First-principles data

crystal & space group & functional & remark & result \\
\hline
α-Fe2O3 & R-3c & B3LYP & - & unit cell volume (hexagonal axes, Z = 6) 308.4 Å³; volume per atom 10.28 Å³ \\
Sr3SiO5 (tristrontium silicate) & P4/ncc & r2SCAN & - & volume of the unit cell 522.0 Å³; number of formula units Z 4 \\
CuAgAl2Te4 & I-4 & PET-OMAD-S (machine-learned potential) & - & volume of the conventional unit cell 455.3 Å³; number of formula units Z 2; volume per atom 28.46 Å³ \\
B4SbP3 & P-43m & LDA & - & unit cell volume (Z = 1) 101.5 Å³; volume per atom 12.68 Å³ \\
Cd5S4Se & Imm2 & Stillinger-Weber (force field) & - & unit cell volume 507.7 Å³; number of atoms in the cell 20 \\
TiNi4Si & Cmmm & r2SCAN & - & unit cell volume (Z = 2) 142.9 Å³ \\
HgF2 (mercuric fluoride) & P42/mnm & LDA & doubtful: it relaxed to a cell whose proportions differ from the given one's by over 8% & cell volume V (6 atoms) 94.70 Å³; volume per atom 15.78 Å³ \\
Ti2NbSi6 & P6222 & r2SCAN & - & unit cell volume 382.9 Å³; number of formula units Z 3 \\
Rb2KPaCl8 & P2/m & r²SCAN+rVV10 & - & cell volume (12 atoms) 406.2 Å³ \\
Mo5Ge3 & P63/mcm & PBE & - & volume of the conventional unit cell (Z = 2) 247.4 Å³ \\
CdMnSb2 & P4/nmm & PET-OMat-S (machine-learned potential) & - & cell volume V 185.9 Å³; number of formula units Z 2 \\
In2AlAsSb2 & P3m1 & r2SCAN & - & volume of the unit cell (Z = 1) 186.3 Å³ \\
NaMo3S6 & P6322 & r2SCAN & - & volume of the unit cell (20 atoms) 403.2 Å³ \\
CaBe3O8 & R-3 & SevenNet-l3i5 (machine-learned potential) & - & unit-cell volume (hexagonal axes) 251.3 Å³; number of atoms in the cell 36 \\
CuMg2IrO6 & P21/c & r2SCAN & - & conventional cell volume 205.8 Å³; number of atoms in the cell 20 \\
Ag2B4O7 & P-1 & r2SCAN & - & volume of the conventional unit cell (52 atoms) 546.5 Å³ \\
double perovskite Ba2ZnMoO6 & - & LDA & - & volume of the conventional unit cell (Z = 4) 508.1 Å³; volume per atom 12.70 Å³ \\
HfSiO4 (hafnium silicate) & Cmmm & BLYP & - & unit-cell volume 128.2 Å³; number of formula units Z 2 \\
NaAlO2 & I-42d & HISS & - & volume of the unit cell 193.0 Å³; number of formula units Z 4; volume per atom 12.06 Å³ \\
TiMo4AlC2 & P-6m2 & MACE-MPA-0 (machine-learned potential) & - & unit cell volume (8 atoms) 107.4 Å³ \\
CdZn2SeTe2 & I-4m2 & HSE06 & - & cell volume (Z = 2) 346.9 Å³ \\
TaC (tantalum carbide) & P63/mmc & r²SCAN+rVV10 & - & cell volume V (8 atoms) 90.32 Å³ \\
Mn3SnN & Cmcm & HSE06 & doubtful: it relaxed to a cell whose proportions differ from the given one's by over 8% & unit cell volume (20 atoms) 326.8 Å³ \\
Mg3PtSe2Te2 & Pmmm & PBEsol & - & volume of the unit cell (Z = 1) 178.7 Å³; volume per atom 22.34 Å³ \\
KNbS3 & R-3 & MACE-MPA-0 (machine-learned potential) & - & unit cell volume (hexagonal axes) 806.2 Å³; number of atoms in the cell 30 \\
LaRhGe3 & I4mm & PET-OMAD-S (machine-learned potential) & - & unit cell volume (10 atoms) 192.8 Å³ \\
LaScOS2 & P4/nmm & vdW-DF-cx & - & volume of the unit cell 197.6 Å³; number of atoms in the cell 10; volume per atom 19.76 Å³ \\
SrTiO3 & R3m & LDA & doubtful & cell volume V (hexagonal axes, Z = 3) 172.7 Å³ \\
LaAgBiF & P4/nmm & PET-MAD-S 1.6 (machine-learned potential) & - & unit cell volume 177.4 Å³; number of formula units Z 2; volume per atom 22.17 Å³ \\
fct PtFe & - & PBEsol & not the ground state & conventional cell volume 26.83 Å³; number of formula units Z 1 \\
γ-germanium nitride & Fd-3m & MACE-MPA-0 (machine-learned potential) & - & volume of the unit cell 576.4 Å³; number of formula units Z 8; volume per atom 10.29 Å³ \\
Mg2RuH4 & Cmcm & r2SCAN & - & conventional cell volume (28 atoms) 278.0 Å³ \\